Calculated properties

| Compound | Symmetry | Case | Theory | Remark | ε_⊥ (normal to the (0001) plane) [%] |
|---|---|---|---|---|---|
| trigonal Hf2SnSe6 | P-3m1, trigonal | (0001) in-plane biaxial strain of +1.5% | HSE06+D3 | - | -0.706 |
| hexagonal Hf3Ti3CoSeS | P-6, hexagonal | (0001) in-plane biaxial strain of -0.8% | DFT (r2SCAN) | - | 0.739 |
| MoP | P63/mmc | +1% biaxial strain in the (0001) plane | DFT (r2SCAN) | - | -0.626 |
| rhombohedral cadmium sulfide | R3m, rhombohedral | (0001) in-plane biaxial strain of +0.75% | hybrid DFT (HSE06) | - | -0.664 |
| trigonal SrMg2N2 | P-3m1, trigonal | (0001) in-plane biaxial strain of -1% | DFT (r2SCAN) | - | 0.533 |
| trigonal ScIn2N3 | P3m1, trigonal | (0001) in-plane biaxial strain of -2% | DFT (r2SCAN) | - | 1.444 |
| trigonal HfSn4Se10 | P-3m1, trigonal | (0001) in-plane biaxial strain of +0.5% | r2SCAN+D3(BJ) | - | -0.380 |
| CsVCl3 | P63/mmc | +0.5% biaxial strain in the (0001) plane | DFT (r2SCAN) | doubtful: the run may have ended in a false, metastable or unconverged electronic or spin state | -0.155 |